Crystal & Space group & System & experimental value & Method & Remark & Result \\
\hline
glassy In5Ge8Se87 & - & - & - & r2SCAN with HSE06's shift & a learned potential made the glass; this method failed a lab check: Tauc gap, between like materials & theoretical band gap energy by the Tauc method 1.412 eV \\
AgCo4Nb & F-43m & - & - & DFT (LDA) & - & D(E) averaged from about 0.4 eV below to about 0.4 eV above E_F 1.310 states/eV per atom; degree of spin polarisation around E_F -41.64 %; G_VRH 107.6 GPa; VRH Young's modulus 281.4 GPa; elastic stiffness c11 373.1 GPa; elastic stiffness c12 179.2 GPa \\
FeZn2 & I4/mmm & (110) surface, 7.3 Å film & - & DFT (LDA) & - & D(E) averaged from about 0.2 eV below to about 0.2 eV above E_F 0.497 states/eV per atom; maximum local spin moment 2.653 Bohr magnetons \\
SSbSc2 & R-3m & - & - & SOGGA & - & minimum optical phonon frequency ω_min at the Γ point (imaginary modes negative) 166.2 1/cm \\
B3Cd5FO9 & Cm & hole carriers & - & r2SCAN + spin-orbit coupling & The holes are so heavy that they may hop rather than move in bands, which the calculation assumes & S (900 K, doping 1e+18 cm⁻³) 857 μV K⁻¹; S (900 K, doping 1e+19 cm⁻³) 659 μV K⁻¹; S (900 K, doping 1e+20 cm⁻³) 460 μV K⁻¹; S (900 K, doping 1e+21 cm⁻³) 262 μV K⁻¹ \\
BF4Li & P3_121 & - & - & DFT-r2SCAN & - & largest longitudinal component of the piezoelectric stress tensor in any direction 0.08 C/m²; longitudinal piezoelectric d constant maximised over direction 9.9 pC/N; magnitude of the hydrostatic piezoelectric strain constant 0.0 pC/N; largest longitudinal piezoelectric voltage constant 269 mV m/N; highest electromechanical coupling constant K² (thickness mode) 1.3 %; largest thickness-shear coupling k² 5.8 % \\
BeCd3Te4 & P-43m & - & - & r2SCAN + spin-orbit coupling & - & intrinsic electrical conductivity divided by the relaxation time at 900 K 0.00049 ×10¹⁸ per Ω m s \\
CoRh9Ir2 & P4/mmm & - & - & r2SCAN + spin-orbit coupling & - & orbital magnetic moment of cobalt with spins along c 0.059 Bohr magnetons; m_orb(Co) for M ∥ a 0.068 Bohr magnetons \\
ScSbSe3 & P21/m & -1% uniaxial strain along [100] & - & r2SCAN+D3(BJ) & - & theoretical min. direct gap 1.062 eV \\
BaTe3 & Pmma & - & - & r2SCAN+rVV10 & - & V/N 36.6 Å3/atom \\
monoclinic O6Sr2WZn & - & fluorine-for-oxygen substitution (FO), Wyckoff position 4e at (0.31, 0.24, 0.03) & - & r2SCAN with HSE06 band edges & further charges may be stable; The perfect crystal gains by a distortion that a defect or a carrier set off in another calculation, so it is probably unstable at 0 K, and these numbers are for the undistorted form & ZPL for capture of a valence-band hole (initial charge state 0) 3.60 eV; lattice relaxation energy for hole capture by the 0 charge state 1.00 eV; average vibrational quantum for hole capture by a center of charge 0 75 meV; Huang–Rhys factor S (lower bound, hole capture, q = 0) 13.4; classical barrier for nonradiative hole capture in charge state 0 1.68 eV; emission peak energy for radiative hole capture in charge state 0 2.59 eV \\
Be3Ge3Mn4O12S & P-43n & - & - & r2SCAN+U & - & absolute value of the nuclear quadrupole coupling constant of sulfur 0.193 MHz; S NQR frequency ν_NQR (highest line) 0.097 MHz \\
PbFCl-type OSZr & - & - & - & DFT-r2SCAN & - & Zr-site V_zz -0.79 ×10²¹ V/m²; η of the EFG at Zr 0.00; absolute value of the nuclear quadrupole coupling constant of zirconium 3.35 MHz; Zr NQR frequency ν_NQR (highest line) 1.01 MHz; O-site V_zz 2.02 ×10²¹ V/m²; η of the EFG at O 0.00 \\
LiO8SmW2 & I-4 & - & - & DFT-r2SCAN & - & density 7.14 g/cc; energy above the lowest-energy combination of other phases 17 meV atom⁻¹ \\
GaP & Pa-3 & - & GaP (phase not stated): band gap 2.2 eV (indirect (apparently), absorption edge, optical absorption) & DFT-HSE06 & - & theoretical energy gap 0.87 eV \\
Cl7Tl4V & C2/m & - & - & r2SCAN+U+rVV10 & - & E(VB) − E(VB−1) in the spin channel of the valence-band maximum 0.14 eV \\
Pd3S2 & R32 & - & - & DFT-r2SCAN & - & ⟨V_Bader⟩(Pd) 16.7 Å³; ⟨V_Bader⟩(S) 17.8 Å³ \\
RuRhNi3 & Cm & - & - & PET-OMat-S (machine-learned potential) & - & V/N 12.0 Å3/atom \\
orthorhombic BH6N & - & - & - & r2SCAN+rVV10 & - & effective mass of electrons along the crystallographic a axis 0.58 m_0; electron effective mass along b 1.1 m_0; electron effective mass along the c axis 1.3 m_0 \\
O4TaZr(0 0 1) surface & P2_1/c & thickness t = 10.5 Å & - & DFT (LDA) & - & E_vac − E_CBM 4.38 eV \\
C15 Mn2Zr & Fd-3m & - & - & PET-OMat-S (machine-learned potential) & - & V/N 14.5 Å3/atom \\
Ga2Mg2Te5 & P-3m1 & evaluated at temperature T = 300 K & - & r2SCAN+rVV10 & - & a-axis lattice thermal conductivity 3.9 W/mK; b-direction phonon thermal conductivity k_ph 3.9 W/mK; κ_L,c 0.80 W/mK \\
Cd5Zn2Se3Te4 & R3m & neutral Cd vacancy (site 1 of 5), 42-atom cell & - & DFT-r2SCAN & - & average outward displacement of the defect's nearest neighbors -0.124 Å; maximum displacement of a host atom from its unrelaxed position 0.186 Å \\
NaTmS2 & R-3m & - & - & DFT-r2SCAN & - & mass-specific isochoric heat capacity at 298 K 0.362 J/g·K \\
Cs2K5SbTe2 & I4/mmm & - & - & DD-r2SCANH with spin-orbit coupling & - & theoretical energy gap 2.32 eV \\
CaMn5O24Sr7Ti3 & Cm & - & - & r2SCAN+U & - & m_e* 0.45 m_0 \\
ordered Hg0.5Cd0.5Se & I-42d & - & - & r2SCAN+rVV10 & - & B_0 54 GPa \\
ordered Mg0.5Zn0.5Te & P-4m2 & aluminum-for-magnesium substitution (AlMg), at the defect's most favorable μ limit & - & r2SCAN+rVV10 with HSE06 band edges & further charges may be stable & formation energy with the Fermi level at midgap 0.02 eV \\
Ni4Sb4Ti3 & I-42m & - & - & DFT-r2SCAN & - & ε(0) 25.1 \\
F3O3Ru2 & R-3 & - & - & PBEsol+U & - & ε(0) 18.7 \\
CaN4Sr2W & Pmn2_1 & - & - & r2SCAN shifted to the HSE06 gap & - & zero-frequency electronic refractive index 2.20; high-frequency relative permittivity 4.84; n(589 nm) 2.30; static electronic birefringence 0.026; birefringence (λ = 589 nm) 0.035; Abbe value 17 \\
perovskite BiO3Sr & - & evaluated at temperature T = 300 K & - & DFT-r2SCAN & - & upper cut-off frequency enclosing 50% of the integrated spectral thermal conductivity κ(ω) 45 1/cm; upper cut-off frequency enclosing 90% of the integrated spectral thermal conductivity κ(ω) 294 1/cm \\